DFT results

[r2SCAN+U] Bi₂FeTiO₆ (P2₁/c): field gradient Vzz (Bi) = -11.0 ×10²¹ V/m², field gradient's asymmetry (Bi) = 0.59, quadrupole coupling size (Bi) = 113 MHz, highest NQR line (Bi) = 18.2 MHz, field gradient Vzz (Fe) = 15.8 ×10²¹ V/m², field gradient's asymmetry (Fe) = 0.41
[r2SCAN+rVV10] Sr₂Ag₄Sb₃As (P-4m2): wavelength (dip in reflectance) = 630 nm, reflectance (dip in reflectance) = 30 %